Computed values

crystal & space group & method & result \\
\hline
MnPd2Co3 & C2/m & r²SCAN+rVV10 & unit cell volume (12 atoms) 155.7 Å³ \\
SrPd$_2$P$_2$ & I4/mmm, tetragonal & LDA & volume of the unit cell (10 atoms) 168.1 Å³ \\
Ru3Mo4 & I4/mmm & HSE06 & unit cell volume (Z = 2) 207.4 Å³ \\
YGaN$_2$ & I4$_1$/amd, tetragonal & PBEsol & unit cell volume 196.1 Å³; number of formula units Z 4; volume per atom 12.26 Å³ \\
LaCu$_4$Pd & F$\bar{4}$3m, cubic & revTPSS & unit cell volume (24 atoms) 360.9 Å³ \\
Cs$_2$HfI$_6$ & Fm$\bar{3}$m, cubic & PET-MAD-S 1.6 (machine-learned potential) & volume of the unit cell 1609 Å³; number of atoms in the cell 36; volume per atom 44.69 Å³ \\
TaZn & P4/mmm, tetragonal & r2SCAN & unit cell volume (2 atoms) 31.51 Å³; volume per atom 15.75 Å³ \\
YNi$_5$ & P6/mmm, hexagonal & MACE-MPA-0 (machine-learned potential) & unit-cell volume (6 atoms) 82.04 Å³; volume per atom 13.67 Å³ \\
K$_2$MgGe & Cmcm, orthorhombic & r2SCAN & unit-cell volume (Z = 4) 556.2 Å³ \\
Na$_2$CeTe$_2$F & Cmmm, orthorhombic & PBE & unit cell volume 383.1 Å³; number of atoms in the cell 12 \\
Nb$_4$B$_2$PtSe & P$\bar{6}$m2, hexagonal & r2SCAN & conventional cell volume (Z = 1) 120.0 Å³; volume per atom 14.99 Å³ \\
Hf$_3$Si$_3$N$_8$ & R3, rhombohedral & PBE & volume of the conventional unit cell (hexagonal axes) 500.9 Å³; number of atoms in the cell 42; volume per atom 11.93 Å³ \\
Gd$_3$Ga$_5$O$_{12}$ & Ia$\bar{3}$d, cubic & vdW-DF-cx & volume of the conventional unit cell (160 atoms) 1899 Å³ \\
AgGa$_5$Al$_6$ & C2/m, monoclinic & r2SCAN & cell volume 397.0 Å³; number of formula units Z 2 \\
Li$_5$SbO$_4$ & C2/m, monoclinic & LDA & volume of the conventional unit cell 218.6 Å³; number of atoms in the cell 20 \\
BaFe$_2$ZrO$_6$ & R3, rhombohedral & PBE & unit cell volume (hexagonal axes) 380.9 Å³; number of atoms in the cell 30 \\
NaFe$_2$As$_2$ & Pm, monoclinic & r2SCAN & conventional cell volume 99.40 Å³; number of formula units Z 1 \\
EuMnO$_3$ & Pnma, orthorhombic & rVV10 & conventional cell volume 229.8 Å³; number of atoms in the cell 20; volume per atom 11.49 Å³ \\
W3Se4Te2 & P-3m1 & rVV10 & conventional cell volume (Z = 1) 208.3 Å³; volume per atom 23.14 Å³ \\
MnGeAs$_2$ & I$\bar{4}$2d, tetragonal & HSE06+D3 & unit cell volume (16 atoms) 365.8 Å³ \\
Au$_5$Pt & P$\bar{6}$2m, hexagonal & r2SCAN & unit cell volume 102.9 Å³; number of atoms in the cell 6 \\
GaP & R$\bar{3}$m, rhombohedral & PBEsol & unit cell volume (hexagonal axes, 12 atoms) 242.2 Å³; volume per atom 20.18 Å³ \\
MgHgF2 & R-3m & r2SCAN & volume of the unit cell (hexagonal axes) 205.3 Å³; number of formula units Z 3; volume per atom 17.11 Å³ \\
Hf5Pd2 & I4/mmm & r2SCAN & unit-cell volume (14 atoms) 279.9 Å³; volume per atom 19.99 Å³ \\
K$_4$PtP$_2$S$_8$ & P$\bar{1}$, triclinic & B3LYP & volume of the unit cell 440.0 Å³; number of formula units Z 1; volume per atom 29.33 Å³ \\
BaHfAu$_2$Ga$_2$ & Amm2, orthorhombic & r2SCAN & volume of the conventional unit cell (Z = 2) 273.8 Å³ \\
Sr$_2$Pt$_2$AlGa$_3$Si$_2$ & C2, monoclinic & PBEsol & unit-cell volume 390.3 Å³; number of formula units Z 2; volume per atom 19.51 Å³ \\
TiNbTe$_4$ & P2/m, monoclinic & r²SCAN+rVV10 & cell volume V 167.5 Å³; number of formula units Z 1; volume per atom 27.91 Å³ \\
K$_2$Te$_2$S & Cc, monoclinic & r²SCAN+rVV10 & unit cell volume (20 atoms) 659.8 Å³; volume per atom 32.99 Å³ \\
LiPdAl2 & Fm-3m & PBEsol & cell volume V 220.9 Å³; number of formula units Z 4; volume per atom 13.81 Å³ \\
AsSb$_3$Se$_4$Te$_2$ & Pm, monoclinic & HSE06+D3(BJ) & conventional cell volume 261.1 Å³; number of formula units Z 1 \\
Ga$_3$O$_4$ & Fd$\bar{3}$m, cubic & MACE-MPA-0 (machine-learned potential) & unit cell volume 633.3 Å³; number of atoms in the cell 56 \\